According to r2SCAN+U+rVV10, LaFeSnO5 (Pbam) has a net moment of 0.00 μB/atom.